{"formula": "Sn3Ni2Cu4Sb3", "sg": "R32", "case": "biaxially strained by +3% in the (11-20) plane, cell otherwise fixed", "xc": "PET-OMat-S (machine-learned potential)", "lowest optical phonon at the zone centre (negative if imaginary) [cm⁻¹]": 62.00}